DFT results

## La4ZnGeO [Cmcm]
r2SCAN meta-GGA results
energy above the convex hull: 85 meV atom⁻¹
cohesion energy: 4.64 eV per atom
D(EF): 0.81 per eV per atom
unrenormalised electronic heat capacity coefficient: 13.30 mJ/(mol K²)
density: 6.18 g cm⁻³

## AgAuZn₃ [Pnma]
r2SCAN meta-GGA results
energy above the convex hull: 58 meV atom⁻¹
cohesion energy: 2.23 eV per atom
D(EF): 0.24 per eV per atom
unrenormalised electronic heat capacity coefficient: 2.85 mJ/(mol K²)
density: 10.58 g cm⁻³
ΔEf with SOC: -0.094 eV per atom

## Ag₄S₄Te [I4/m]
r2SCAN meta-GGA results
energy above the convex hull: 91 meV atom⁻¹
cohesion energy: 2.85 eV per atom
D(EF): 0.55 per eV per atom
unrenormalised electronic heat capacity coefficient: 11.79 mJ/(mol K²)
density: 5.34 g cm⁻³
ΔEf with SOC: -0.007 eV per atom

## IrRh₄Sn₃Sr₂ [P4̄m2]
r2SCAN meta-GGA results
energy above the convex hull: 67 meV atom⁻¹
cohesion energy: 4.75 eV per atom
D(EF): 0.61 per eV per atom
unrenormalised electronic heat capacity coefficient: 14.3 mJ/(mol K²)
density: 8.86 g cm⁻³
ΔEf with SOC: -0.522 eV per atom

## C₃Mn₂Ti₄Zn₃ [C2/c]
r2SCAN meta-GGA results
energy above the convex hull: 148 meV atom⁻¹
cohesion energy: 4.83 eV per atom
D(EF): 0.36 per eV per atom
unrenormalised electronic heat capacity coefficient: 10.3 mJ/(mol K²)
density: 5.74 g cm⁻³

## CoPd6Cu [P4/mmm]
r2SCAN meta-GGA results
energy above the convex hull: 24 meV atom⁻¹
cohesion energy: 4.18 eV per atom
D(EF): 1.06 per eV per atom
unrenormalised electronic heat capacity coefficient: 20.00 mJ/(mol K²)
density: 11.13 g cm⁻³

## Mo₃W₄ [C2/m]
r2SCAN meta-GGA results
energy above the convex hull: 5 meV atom⁻¹
cohesion energy: 6.97 eV per atom
D(EF): 0.47 per eV per atom
unrenormalised electronic heat capacity coefficient: 7.70 mJ/(mol K²)
density: 15.37 g cm⁻³
ΔEf with SOC: 0.007 eV per atom

## CLa₁₄O₇Sb₈ [P4bm]
r²SCAN+rVV10 results
energy above the convex hull: 17 meV atom⁻¹
cohesion energy: 5.95 eV per atom
D(EF): 0.12 per eV per atom
unrenormalised electronic heat capacity coefficient: 8.1 mJ/(mol K²)
density: 6.15 g cm⁻³
ΔEf with SOC: -2.312 eV per atom

## Cu7Si [Fm-3m]
r2SCAN meta-GGA results
energy above the convex hull: 12 meV atom⁻¹
cohesion energy: 4.03 eV per atom
D(EF): 0.23 per eV per atom
unrenormalised electronic heat capacity coefficient: 4.32 mJ/(mol K²)
density: 8.53 g cm⁻³

## Ba₂Ni₅Zn₁₂ [R3̄m]
r2SCAN meta-GGA results
energy above the convex hull: 83 meV atom⁻¹
cohesion energy: 2.54 eV per atom
D(EF): 0.51 per eV per atom
unrenormalised electronic heat capacity coefficient: 23.0 mJ/(mol K²)
density: 7.39 g cm⁻³

## La₂NiRhSn₄ [Amm2]
r2SCAN meta-GGA results
energy above the convex hull: 0.0 meV atom⁻¹
cohesion energy: 4.65 eV per atom
D(EF): 0.46 per eV per atom
unrenormalised electronic heat capacity coefficient: 8.56 mJ/(mol K²)
density: 7.83 g cm⁻³
ΔEf with SOC: -0.771 eV per atom

## C₂Hf₃Zn [P6₃/mmc]
r2SCAN meta-GGA results
energy above the convex hull: 52 meV atom⁻¹
cohesion energy: 6.76 eV per atom
D(EF): 0.27 per eV per atom
unrenormalised electronic heat capacity coefficient: 3.78 mJ/(mol K²)
density: 11.47 g cm⁻³
ΔEf with SOC: -0.797 eV per atom

## Au₁₀InSr [Pmmm]
r2SCAN meta-GGA results
energy above the convex hull: 38 meV atom⁻¹
cohesion energy: 3.45 eV per atom
D(EF): 0.34 per eV per atom
unrenormalised electronic heat capacity coefficient: 9.5 mJ/(mol K²)
density: 14.34 g cm⁻³
ΔEf with SOC: -0.253 eV per atom

## La4PdAl [P21/m]
r2SCAN meta-GGA results
energy above the convex hull: 53 meV atom⁻¹
cohesion energy: 4.31 eV per atom
D(EF): 1.00 per eV per atom
unrenormalised electronic heat capacity coefficient: 14.10 mJ/(mol K²)
density: 6.46 g cm⁻³

## AgNi₂Te₃ [P3̄m1]
r2SCAN meta-GGA results
energy above the convex hull: 71 meV atom⁻¹
cohesion energy: 3.28 eV per atom
D(EF): 0.22 per eV per atom
unrenormalised electronic heat capacity coefficient: 3.12 mJ/(mol K²)
density: 7.60 g cm⁻³
ΔEf with SOC: -0.111 eV per atom

## Au₄In₂SbSn [Fmmm]
r2SCAN meta-GGA results
energy above the convex hull: 50 meV atom⁻¹
cohesion energy: 3.18 eV per atom
D(EF): 0.37 per eV per atom
unrenormalised electronic heat capacity coefficient: 7.04 mJ/(mol K²)
density: 11.37 g cm⁻³
ΔEf with SOC: -0.136 eV per atom

## AgCl₆Mo [P1̄]
r²SCAN+U+rVV10 results
energy above the convex hull: 12 meV atom⁻¹
D(EF): 0.28 per eV per atom
unrenormalised electronic heat capacity coefficient: 5.20 mJ/(mol K²)
density: 3.56 g cm⁻³

## Nb₂Ta₄Ti₅ [P1̄]
r2SCAN meta-GGA results
energy above the convex hull: 58 meV atom⁻¹
cohesion energy: 6.14 eV per atom
D(EF): 1.41 per eV per atom
unrenormalised electronic heat capacity coefficient: 36.5 mJ/(mol K²)
density: 9.79 g cm⁻³
ΔEf with SOC: 0.050 eV per atom

## AlPdPt₂ [Fmmm]
r2SCAN meta-GGA results
energy above the convex hull: 3 meV atom⁻¹
cohesion energy: 5.47 eV per atom
D(EF): 0.52 per eV per atom
unrenormalised electronic heat capacity coefficient: 4.92 mJ/(mol K²)
density: 14.82 g cm⁻³
ΔEf with SOC: -0.686 eV per atom

## NTlYb₃ [Pm3̄m]
r2SCAN meta-GGA results
energy above the convex hull: 0.0 meV atom⁻¹
cohesion energy: 3.54 eV per atom
D(EF): 2.39 per eV per atom
unrenormalised electronic heat capacity coefficient: 28.15 mJ/(mol K²)
density: 11.12 g cm⁻³
ΔEf with SOC: -1.032 eV per atom

## La8CuGa2 [C2/m]
r2SCAN meta-GGA results
energy above the convex hull: 18 meV atom⁻¹
cohesion energy: 4.02 eV per atom
D(EF): 0.87 per eV per atom
unrenormalised electronic heat capacity coefficient: 22.7 mJ/(mol K²)
density: 6.55 g cm⁻³

## Al₆Ni₅Pd [Cmmm]
r2SCAN meta-GGA results
energy above the convex hull: 23 meV atom⁻¹
cohesion energy: 4.77 eV per atom
D(EF): 0.38 per eV per atom
unrenormalised electronic heat capacity coefficient: 10.7 mJ/(mol K²)
density: 6.38 g cm⁻³

## Ge₆Mg₄Rh₇ [Im3̄m]
r2SCAN meta-GGA results
energy above the convex hull: 15 meV atom⁻¹
cohesion energy: 4.60 eV per atom
D(EF): 0.42 per eV per atom
unrenormalised electronic heat capacity coefficient: 16.7 mJ/(mol K²)
density: 7.91 g cm⁻³

## CdIn₂Na₃O₆ [C2/m]
r2SCAN meta-GGA results
energy above the convex hull: 42 meV atom⁻¹
cohesion energy: 3.80 eV per atom
D(EF): 0.29 per eV per atom
unrenormalised electronic heat capacity coefficient: 8.2 mJ/(mol K²)
density: 5.60 g cm⁻³